{"compound": "InC", "space_group": "P63/mmc", "method": "DFT-PBEsol", "unit cell volume [Å³]": 63.83, "number of atoms in the cell": 4}
{"compound": "W₄Si₃Ge₅", "space_group": "Imm2, #44", "method": "DFT-HSE06", "volume of the unit cell [Å³]": 344.2, "number of formula units Z": 2}
{"compound": "Fr₆PtS₂", "space_group": "P3̄m1, #164", "method": "r2SCAN+rVV10", "conventional cell volume [Å³]": 413.8, "number of formula units Z": 1}
{"compound": "Ag2Au2TeSe", "space_group": "Amm2", "method": "vdW-DF", "cell volume V [Å³]": 332.4, "number of atoms in the cell": 12}
{"compound": "MnScZrF₉", "space_group": "P3m1, #156", "method": "DFT-PBEsol", "conventional cell volume [Å³]": 204.1, "number of formula units Z": 1}
{"compound": "CaMgGa₂", "space_group": "Pnma, #62", "method": "DFT-r2SCAN", "conventional cell volume (Z = 4) [Å³]": 366.4}
{"compound": "PdIn₂", "space_group": "Fm3̄m, #225", "method": "LAK", "cell volume V [Å³]": 285.0, "number of atoms in the cell": 12}
{"compound": "AuIn3Sb2Te2", "space_group": "P-4m2", "method": "SCAN+rVV10", "unit cell volume [Å³]": 266.0, "number of formula units Z": 1}